DFT results

We ran r2SCAN+U+rVV10 on monoclinic CsZnFe₂Cl₈ (space group C2/m) and found that its volume of the conventional unit cell (Z = 2) is 656.2 Å³ and its volume per atom is 27.34 Å³.
When orthorhombic ScGaAlN₃ (space group Imm2) is calculated with PET-OMat-S (machine-learned potential), the volume of the conventional unit cell (12 atoms) is 119.9 Å³ and the volume per atom is 9.988 Å³.
We ran SevenNet-0 (machine-learned potential) on trigonal In₂AlP₂As (space group P3m1) and found that its volume of the conventional unit cell is 152.3 Å³ and its number of atoms in the cell is 6.
We ran HSE06 on NaTaF6 (space group P42/mcm) and found that its volume of the conventional unit cell is 230.4 Å³ and its number of formula units Z is 2.
We ran rMS-RPBEl on rhombohedral SrPdH₆ (space group R3̄m) and found that its volume of the conventional unit cell (hexagonal axes, 24 atoms) is 262.9 Å³.
When orthorhombic KCN (space group Pmmn) is calculated with r2SCAN, the volume of the conventional unit cell (Z = 2) is 135.4 Å³.
We ran PBE on trigonal Nb₃TiC₃Si (space group P3m1) and found that its volume of the conventional unit cell (Z = 2) is 197.8 Å³.
When tetragonal FeGa₃ (space group P4₂/mnm) is calculated with PBEsol, the volume of the conventional unit cell (Z = 4) is 249.1 Å³.
We ran PET-OMat-S (machine-learned potential) on monoclinic Cr₃Ru₃P₂ (space group Pm) and found that its volume of the conventional unit cell is 102.4 Å³ and its number of atoms in the cell is 8.
We ran PBEsol on orthorhombic MnO (space group Cmc2₁) (remark: doubtful: it relaxed to a cell whose proportions differ from the given one's by over 8%) and found that its volume of the conventional unit cell is 95.73 Å³ and its number of formula units Z is 4.
We ran r2SCAN on monoclinic NaMnV₂S₆ (space group C2/m) and found that its volume of the conventional unit cell (Z = 2) is 406.4 Å³.
We ran r2SCAN on rhombohedral Mg₃In₂Se₆ (space group R3) and found that its volume of the conventional unit cell (hexagonal axes, 33 atoms) is 932.2 Å³.
We ran r2SCAN+rVV10 on monoclinic OsWO₂Cl₆ (space group Pc) and found that its volume of the conventional unit cell is 425.4 Å³ and its number of formula units Z is 2.
We ran LDA on cubic V₃PdN (space group Pm3̄m) and found that its volume of the conventional unit cell is 57.53 Å³ and its number of formula units Z is 1.
When monoclinic Ag₂SiTe₃ (space group P2₁/c) is calculated with PBEsol, the volume of the conventional unit cell is 669.4 Å³ and the number of formula units Z is 4.
We ran PBEsol on CsCl-type RhMg (space group Pm-3m) and found that its volume of the conventional unit cell (Z = 1) is 29.31 Å³.
We ran rev-vdW-DF2 on AuCu3-type YSn3 (space group Pm-3m) and found that its volume of the conventional unit cell is 107.8 Å³ and its number of formula units Z is 1.
When rhombohedral Cu₃AsSeS₃ (space group R3m) is calculated with r2SCAN+D4, the volume of the conventional unit cell (hexagonal axes) is 448.8 Å³ and the number of formula units Z is 3.
We ran r2SCAN+U on trigonal LiMgMoF₆ (space group P3̄1c) and found that its volume of the conventional unit cell is 200.5 Å³, its number of formula units Z is 2 and its volume per atom is 11.14 Å³.
When orthorhombic V₃Ga (space group Cmmm) is calculated with r2SCAN, the volume of the conventional unit cell (Z = 2) is 108.8 Å³.
We ran r2SCAN on hexagonal RbSrCO₃F (space group P6̄m2) and found that its volume of the conventional unit cell is 116.6 Å³, its number of atoms in the cell is 7 and its volume per atom is 16.66 Å³.
When tetragonal Li₇O₂BrCl₂ (space group I4/mmm) is calculated with r2SCAN, the volume of the conventional unit cell is 309.4 Å³ and the number of formula units Z is 2.
When trigonal PdPtS₂ (space group P3̄m1) is calculated with MACE-MPA-0 (machine-learned potential), the volume of the conventional unit cell is 67.59 Å³ and the number of formula units Z is 1.
When monoclinic Mn₃Hf₂N₄ (space group Cm) is calculated with r2SCAN, the volume of the conventional unit cell is 220.7 Å³ and the number of formula units Z is 2.